DFT results

According to r²SCAN, Hg3In3As2PSe3 (space group No. 8) has a highest zone-center phonon frequency of the computed cell of 314.0 cm⁻¹ and an alloy formation enthalpy from the R3m parent compounds HgInAsSe and HgInPSe of 0.264 meV/atom.
At the r²SCAN level, Sc3Co2NiSn3 (space group P-62m) shows an elastic stiffness constant C11 of 200 GPa, an elastic stiffness constant C12 of 65.2 GPa, an elastic stiffness constant C13 of 82.1 GPa, an elastic stiffness constant C33 of 139 GPa and an elastic stiffness constant C44 of 78.2 GPa.
At the r2SCAN+D3(BJ) level, n-butane (C4H10) (at 4 GPa) shows a theoretical direct band gap of 8.155 eV.
At the vdW-DF3-opt2 level, antimony pentachloride (space group No. 14) (at 1 GPa) shows a harmonic mean of the directional hole effective masses of 2.085 m_e.
At the r²SCAN level, TiTa14W (space group No. 65) shows a magnetisation μ_0M of 0.014 T and a spin polarization at E_F of 3 %.
According to r2SCAN shifted to the HSE06 gap, NaBa3NbO6 (space group R-3c) has a lowest photon energy with direct absorption coefficient α_dir ≥ 1 μm⁻¹ of 4.80 eV, a theoretical onset–gap separation (E_onset − E_gap) of 0.16 eV, a lowest photon energy with direct absorption coefficient α_dir ≥ 10 μm⁻¹ of 5.13 eV, an absorption coefficient at 589 nm from direct transitions of 0.00 per μm and a maximum theoretical PV efficiency for a 0.5-micrometer-thick absorber (direct absorption only) of 0.0 %.
According to r²SCAN, HP-potassium triborate (at 600 K) has a third-order force as a percentage of the second-order force for classical thermal displacements of 16, a four-phonon scattering as a percentage of all scattering of heat-carrying phonons of 18 and an off-diagonal contribution to lattice thermal conductivity in percent of 45.
According to r²SCAN, LaY4Pd5 (space group No. 123) has an abs. cross section per particle volume (small sphere in water, 400–700 nm) of 29 μm²/μm³ and an abs. cross section per particle volume (small sphere in water, 700–1350 nm) of 8.3 μm²/μm³.
According to MACE-MPA-0+D3(BJ) (machine-learned potential), CsRbPtH2 (space group No. 160) has a minimum optical phonon frequency ω_min at the Γ point (imaginary modes negative) of 54.13 cm⁻¹.
According to r2SCAN with HSE06 band edges, the C_P defect in beryllium diphosphide (space group No. 15) (site 8f at 0.17 0.06 0.92, in the growth that favours it most) has a formation energy with the Fermi level at midgap of 1.68 eV.
According to r²SCAN, amorphous W78Ti22 (remark: a learned potential made the glass) has a ρ of 15.492 g/cm3, an average atomic coordination of 12.797, a mean bond length ⟨d⟩ of 2.887 Å and a formation energy per atom (E_form) of 0.300 eV per atom.
According to r²SCAN, Pd5Au2Te (space group No. 139) has an elastic stiffness constant C11 of 190 GPa, an elastic stiffness constant C12 of 129 GPa, an elastic stiffness constant C13 of 153 GPa, an elastic stiffness constant C33 of 174 GPa, an elastic stiffness constant C44 of 52.0 GPa and an elastic stiffness constant C66 of 23.0 GPa.
At the HSE level, LiCuCo3O8 (space group No. 12) shows a theoretical smallest valence-to-conduction band separation at the same k-point of 0.68 eV.
At the r²SCAN level, Ti6IrN (space group No. 2) shows an abs. cross section per particle volume (small sphere in water, 400–700 nm) of 12 μm²/μm³ and an abs. cross section per particle volume (small sphere in water, 700–1350 nm) of 3.9 μm²/μm³.
According to r2SCAN+rVV10, cubic Ge(110) grown on cubic Rb3AuO(110) has a work of separation per unit area of 0.68 J/m² and a shortest film–substrate distance of 2.50 Å.
At the r²SCAN level, LaY3O6 (space group No. 5) shows a phonon contribution to the Helmholtz free energy (T = 50 K) of 56 meV/atom, a phonon contribution to the Helmholtz free energy (T = 100 K) of 54 meV/atom, a phonon contribution to the Helmholtz free energy (T = 200 K) of 45 meV/atom, a phonon contribution to the Helmholtz free energy (T = 298 K) of 27 meV/atom, a phonon contribution to the Helmholtz free energy (T = 600 K) of -66 meV/atom and a phonon contribution to the Helmholtz free energy (T = 1000 K) of -247 meV/atom.
At the r2SCAN+U level, perovskite ScVO3 shows a formation energy of -3.20 eV per atom.
At the DD-RSH-CAM level, RbMg4Sb3 (space group R-3m) shows a theoretical direct band gap of 1.380 eV.
According to r2SCAN+rVV10 and r2SCAN, RbAl(NH2)4 (space group P4/n) has a dimensionless Fröhlich coupling strength for electrons of 3.00, an electron polaron binding energy of 118 meV, a polaronic electron mass of 0.79 m_e and an effective LO phonon energy ħω_LO of 38 meV.
According to r2SCAN shifted to the HSE06 gap, YBi(PO4)2 (space group No. 119) has a lowest photon energy with direct absorption coefficient α_dir ≥ 1 μm⁻¹ of 6.24 eV, a theoretical onset–gap separation (E_onset − E_gap) of 0.00 eV, a lowest photon energy with direct absorption coefficient α_dir ≥ 10 μm⁻¹ of 6.39 eV, an absorption coefficient at 589 nm from direct transitions of 0.00 per μm and a maximum theoretical PV efficiency for a 0.5-micrometer-thick absorber (direct absorption only) of 0.0 %.
According to r2SCAN+rVV10, 3R-MoSeS (space group R3m) has an average volume per atom of 19.2 A^3/atom.
At the r2SCAN with HSE06 band edges level, the Sr_Zr defect in NZP-type SrZr4(PO4)6 (site 6c at 0 0 0.15) (remark: further charges may be stable) shows a (−/2−) defect level above the top of the valence band of 2.29 eV and a (−/2−) defect level below the bottom of the conduction band of 4.12 eV.
According to Boltzmann equation in PET-MAD, on a structure that the potential relaxed and DFT didn't, magnesium tetraboride (space group No. 62) (temperature: 300) has a fractional contribution of the wave-like channel to κ_ph at room temperature from the BTE using a machine-learning potential (MLP) of 4.33 %, a 4ph share of the total scattering rate of heat-carrying phonons at room temperature (phonon BTE with an ML potential) of 8.4 %, a thermal-conductivity-weighted median phonon mean free path at room temperature from the BTE with a machine-learning interatomic potential of 17.3 nm, a κ_L along a at room temperature (MLIP, BTE) of 9.22 W/m-K, a MLIP-BTE κ_l ∥ b at room temperature of 13.30 W/m-K and a c-axis lattice thermal conductivity at room temperature from the Boltzmann transport equation with a machine-learned potential of 11.76 W/m-K.
At the r²SCAN level, Ba2PdAu3In4 (space group No. 115) shows a Fermi-level DOS projected onto Ba 5d orbitals (per eV per Ba atom) of 0.62, a Fermi-level DOS projected onto Pd 4d orbitals (per eV per Pd atom) of 0.19, a Fermi-level DOS projected onto Au 5d orbitals (per eV per Au atom) of 0.091, a Fermi-level DOS projected onto In 5s orbitals (per eV per In atom) of 0.063 and a Fermi-level DOS projected onto In 5p orbitals (per eV per In atom) of 0.69.